* UH2Cl2 [R-3m]: r2SCAN+rVV10 Cl 3p-band center vs. VBM (occupied states) -3.72 eV
* AuIn2S3Cl [R-3m, rhombohedral]: r2SCAN S 3p-band center vs. VBM (occupied states) -2.97 eV, per-atom electron population of the occupied Cl(3p) states 5.4, Cl 3p-band center vs. VBM (occupied states) -3.75 eV
* BiICl4 [C2/c]: r2SCAN+rVV10 Cl 3p-band center vs. VBM (occupied states) -2.30 eV